First-principles data

According to r2SCAN meta-GGA, tetragonal Ag2HgGeTe4 (space group I-42m, No. 121) has a conventional cell volume of 516.7 Å³ and a number of atoms in the cell of 16.
At the PET-OMAD-S (machine-learned potential) level, WC-type tantalum nitride shows a unit cell volume (Z = 1) of 21.26 Å³ and a volume per atom of 10.63 Å³.
According to r2SCAN+rVV10, rhombohedral MnHfH6 (space group R-3m, No. 166) has a conventional cell volume (hexagonal axes) of 155.8 Å³ and a number of atoms in the cell of 24.
According to DFT (PBE), TbIrCoSi2 (space group P4/nmm) has a volume of the unit cell (10 atoms) of 160.6 Å³.
At the r2SCAN meta-GGA level, monoclinic PbGeSi2O8 (space group C2, No. 5) shows a conventional cell volume (Z = 2) of 358.7 Å³.
At the CHGNet 0.3.0 (machine-learned potential) level, trigonal Na2NiO2 (space group P-3m1, No. 164) (remark: doubtful: it relaxed to a cell whose proportions differ from the given one's by over 8%) shows a volume of the conventional unit cell of 90.41 Å³ and a number of formula units Z of 1.
According to r2SCAN+rVV10, triclinic C16H17NO2 (space group P-1, No. 2) has a unit cell volume of 610.6 Å³ and a number of formula units Z of 2.
According to r2SCAN meta-GGA, LiPdGa2 (space group Fm-3m) has a volume of the unit cell (16 atoms) of 227.9 Å³.
According to HISS, monoclinic Zr5V (space group C2/m, No. 12) has a unit-cell volume of 265.8 Å³ and a number of formula units Z of 2.
According to PBE+D3(BJ), hexagonal silicon carbide (space group P63/mmc, No. 194) has a unit cell volume of 63.33 Å³, a number of formula units Z of 2 and a volume per atom of 15.83 Å³.
At the DFT-LDA level, cubic Al3InSb4 (space group P-43m, No. 215) shows a unit cell volume of 236.5 Å³, a number of formula units Z of 1 and a volume per atom of 29.56 Å³.
At the BLYP level, cubic MgAuCuGa (space group F-43m, No. 216) shows a volume of the conventional unit cell of 271.9 Å³ and a number of formula units Z of 4.